La₂Co₇PtSi₂ (lanthanum cobalt platinum silicide) (C2/m, monoclinic)
functional: MACE-MPA-0 (machine-learned potential)
volume of the conventional unit cell: 356.0 Å³
number of formula units Z: 2

Fe8CoRhPt2 (C2/m)
functional: DFT (PBEsol)
volume of the conventional unit cell: 294.2 Å³
number of atoms in the cell: 24

BiRbSeTe (R3m, rhombohedral)
functional: r²SCAN+rVV10
volume of the conventional unit cell (hexagonal axes, 12 atoms): 417.7 Å³

LiBiO₂ (lithium bismuth oxide) (P4mm, tetragonal)
functional: rev-vdW-DF2
unit cell volume: 56.84 Å³
number of formula units Z: 1
volume per atom: 14.21 Å³

STe₄Zn₅ (R3m, rhombohedral)
functional: DFT-LDA
conventional cell volume (hexagonal axes): 776.9 Å³
number of formula units Z: 3
volume per atom: 25.90 Å³

PSe₂Sn₂ (R3̄m, rhombohedral)
functional: r²SCAN+D3(BJ)
cell volume V (hexagonal axes): 364.1 Å³
number of formula units Z: 3

Y₄Mg₃Pd intermetallic (P4/mmm, tetragonal)
functional: DFT (r2SCAN)
conventional cell volume: 207.0 Å³
number of atoms in the cell: 8

NaLi₂VO₄ (sodium lithium vanadium oxide) (I4̄2m, tetragonal)
functional: DFT (r2SCAN)
conventional cell volume: 180.2 Å³
number of formula units Z: 2

α-tin (Fd3̄m, cubic)
functional: DFT (r2SCAN)
volume of the unit cell (8 atoms): 283.4 Å³

GaAlN2 (Pmn21)
functional: PET-OMAD-S (machine-learned potential)
conventional cell volume: 87.38 Å³
number of formula units Z: 2

Ba₃Sb₂Si₂ (Immm, orthorhombic)
functional: PET-OMat-S (machine-learned potential)
cell volume V: 487.8 Å³
number of atoms in the cell: 14

Li₄CaN₂ (lithium calcium nitride) (I4₁/amd, tetragonal)
functional: DFT (r2SCAN)
unit-cell volume (Z = 4): 356.7 Å³

TaIr (Pmma)
functional: DFT (r2SCAN)
unit cell volume: 190.2 Å³
number of atoms in the cell: 12

full-Heusler AlCo₂Fe
functional: DFT (r2SCAN)
unit cell volume: 181.1 Å³
number of formula units Z: 4

Li₃NbO₄ (lithium orthoniobate) (I4̄2m, tetragonal)
functional: r²SCAN+rVV10
cell volume V: 178.7 Å³
number of formula units Z: 2
volume per atom: 11.17 Å³

cubic perovskite O₃SnTi
functional: PBE+U
unit-cell volume: 62.28 Å³
number of formula units Z: 1

ZnHgGeTe4 (C2)
functional: PET-OMAD-S (machine-learned potential)
unit cell volume: 425.4 Å³
number of formula units Z: 2

CdCu₂GeS₂Se₂ (Fmm2, orthorhombic)
functional: HISS
unit cell volume (Z = 4): 684.9 Å³

MgSnO₂ (magnesium tin oxide) (P4mm, tetragonal)
functional: rev-vdW-DF2
volume of the unit cell: 71.84 Å³
number of atoms in the cell: 4

CaGeO3 perovskite (Pnma)
functional: SevenNet-l3i5 (machine-learned potential)
unit cell volume: 216.2 Å³
number of formula units Z: 4

Sc5O6 (C2/m)
functional: DFT (r2SCAN)
conventional cell volume: 254.5 Å³
number of formula units Z: 2

KMoO₅Sb (P2₁/c, monoclinic)
functional: DFT (r2SCAN)
unit cell volume: 568.0 Å³
number of formula units Z: 4

Sc2Zn2O5 (P-3m1)
functional: DFT (PBEsol)
unit cell volume: 106.7 Å³
number of formula units Z: 1

Y₂Ni intermetallic (Pnma, orthorhombic)
functional: DFT (r2SCAN)
volume of the unit cell (12 atoms): 283.7 Å³
volume per atom: 23.64 Å³

Sc₃P (scandium phosphide) (Pnma, orthorhombic)
functional: DFT (r2SCAN)
volume of the conventional unit cell (16 atoms): 330.2 Å³

Mn₂CoNi intermetallic (P2/m, monoclinic)
functional: SevenNet-l3i5 (machine-learned potential)
unit cell volume (Z = 1): 42.20 Å³

zinc-blende CdS (F-43m)
functional: r²SCAN+D4
cell volume: 200.8 Å³
number of atoms in the cell: 8
volume per atom: 25.10 Å³

BiNbO4 (Cmmm)
functional: DFT (r2SCAN)
unit-cell volume: 169.4 Å³
number of atoms in the cell: 12

Al₄GaN₃P₂ (C2, monoclinic)
functional: DFT (PBEsol)
unit cell volume (20 atoms): 276.3 Å³

A15 V3Si (Pm-3n)
functional: DFT (PBEsol)
volume of the conventional unit cell (Z = 2): 100.5 Å³
volume per atom: 12.56 Å³

rock salt titanium monocarbide (Fm3̄m, cubic)
functional: GFN1-xTB (tight binding)
unit cell volume: 78.38 Å³
number of atoms in the cell: 8

Cl₅FFr₂GaNa (I4mm, tetragonal)
functional: PET-MAD-S 1.6 (machine-learned potential)
volume of the unit cell (20 atoms): 532.4 Å³
volume per atom: 26.62 Å³